When Pt2SiY (Cmcm, orthorhombic) is calculated with DFT-r2SCAN, the enthalpy of formation is -1.23 eV per atom.